First-principles data

HgCdSeS [R3m, no. 160] was studied in r2SCAN+rVV10, where its electron mass m* in the basal (ab) plane equals 0.035 m_e and its electron effective mass along the c axis equals 0.067 m_e.